{"compound": "PtAuAgIn", "space_group": "P42/mmc", "method": "r2SCAN", "unit cell volume (8 atoms) [Å³]": 139.4}
{"compound": "SrLaCuCoO5", "space_group": "P4mm", "method": "r2SCAN", "unit cell volume (Z = 1) [Å³]": 115.8}
{"compound": "V2Co3Al", "space_group": "P4/mmm", "method": "PET-OMat-S (machine-learned potential)", "unit cell volume [Å³]": 72.21, "number of formula units Z": 1}
{"compound": "Ti2CoIn", "space_group": "C2/m", "method": "r²SCAN+rVV10", "unit cell volume [Å³]": 264.1, "number of atoms in the cell": 16}
{"compound": "2H graphite (C)", "method": "LDA", "remark": "doubtful: the pseudopotential, basis or grid may have caused an error", "unit cell volume (4 atoms) [Å³]": 34.09}
{"compound": "BaLa2S4", "space_group": "Cc", "method": "r2SCAN", "unit cell volume [Å³]": 720.4, "number of formula units Z": 4, "volume per atom [Å³]": 25.73}
{"compound": "Ta2TiC3", "space_group": "C2/m", "method": "PBEsol", "unit cell volume (Z = 4) [Å³]": 254.9}
{"compound": "tiemannite (HgSe)", "method": "r2SCAN", "unit cell volume [Å³]": 236.4, "number of formula units Z": 4}
{"compound": "Os2TaIn", "space_group": "Fm-3m", "method": "r2SCAN", "unit cell volume [Å³]": 258.6, "number of atoms in the cell": 16}
{"compound": "NdIr2Cd", "space_group": "Pmma", "method": "PBEsol", "unit cell volume (Z = 2) [Å³]": 162.6}
{"compound": "BaAu2NbS4", "space_group": "P-1", "method": "r2SCAN", "unit cell volume [Å³]": 415.7, "number of formula units Z": 2}
{"compound": "V3Sn", "space_group": "Pm-3n", "method": "r2SCAN", "unit cell volume (Z = 2) [Å³]": 127.0}
{"compound": "ZrSb2", "space_group": "Pnnm", "method": "r2SCAN", "unit cell volume [Å³]": 594.5, "number of atoms in the cell": 24}
{"compound": "HgZn3S3Te", "space_group": "P3m1", "method": "HSE06", "unit cell volume (8 atoms) [Å³]": 189.0}
{"compound": "K4PdAs2", "space_group": "R-3m", "method": "PET-OMAD-S (machine-learned potential)", "unit cell volume (hexagonal axes, 21 atoms) [Å³]": 738.0}
{"compound": "LuYPCl", "space_group": "R3m", "method": "SevenNet-0 (machine-learned potential)", "unit cell volume (hexagonal axes) [Å³]": 268.0, "number of formula units Z": 3}
{"compound": "A15 Mo3Si", "method": "optB88-vdW", "unit cell volume [Å³]": 118.6, "number of atoms in the cell": 8}
{"compound": "La4S5O", "space_group": "Cm", "method": "PBE", "unit cell volume (Z = 2) [Å³]": 515.1}
{"compound": "SrCd2Si2", "space_group": "P-3m1", "method": "PW91", "unit cell volume [Å³]": 128.9, "number of formula units Z": 1}
{"compound": "LiCa", "space_group": "Pm-3m", "method": "PBEsol", "unit cell volume (Z = 1) [Å³]": 61.22}
{"compound": "MgMo5Te8", "space_group": "F-43m", "method": "B1WC", "unit cell volume (Z = 4) [Å³]": 1443}
{"compound": "hcp Y", "space_group": "P63/mmc", "method": "PBEsol", "unit cell volume [Å³]": 62.50, "number of atoms in the cell": 2, "volume per atom [Å³]": 31.25}
{"compound": "LiAgGa2Te4", "space_group": "I-4", "method": "r²SCAN+rVV10", "unit cell volume [Å³]": 475.8, "number of formula units Z": 2}
{"compound": "TlSbO2", "space_group": "Cc", "method": "r²SCAN+rVV10", "unit cell volume (16 atoms) [Å³]": 319.2, "volume per atom [Å³]": 19.95}
{"compound": "BaSc4Si3", "space_group": "P4/mmm", "method": "PBE", "unit cell volume [Å³]": 190.7, "number of atoms in the cell": 8}
{"compound": "K2NiF6", "space_group": "Fm-3m", "method": "MACE-MPA-0 (machine-learned potential)", "unit cell volume [Å³]": 591.2, "number of formula units Z": 4, "volume per atom [Å³]": 16.42}
{"compound": "B2AsSb", "space_group": "P-4m2", "method": "MACE-MPA-0 (machine-learned potential)", "unit cell volume [Å³]": 64.04, "number of formula units Z": 1}
{"compound": "C14H30Cl2N4O8", "space_group": "P1", "method": "PET-MAD-S 1.6+D3(BJ) (machine-learned potential)", "remark": "doubtful: the cell isn't fully relaxed", "unit cell volume [Å³]": 478.1, "number of formula units Z": 1, "volume per atom [Å³]": 8.243}
{"compound": "LiCu2TaSeS3", "space_group": "C2", "method": "r2SCAN", "unit cell volume (Z = 4) [Å³]": 745.7}
{"compound": "4H-SiC", "method": "B1WC", "unit cell volume [Å³]": 81.74, "number of formula units Z": 4}
{"compound": "Sr4PI5", "space_group": "C2/m", "method": "r²SCAN+rVV10", "unit cell volume [Å³]": 806.0, "number of atoms in the cell": 20}
{"compound": "Ti5CuBi3", "space_group": "P63/mcm", "method": "revTPSS", "unit cell volume (18 atoms) [Å³]": 329.8, "volume per atom [Å³]": 18.32}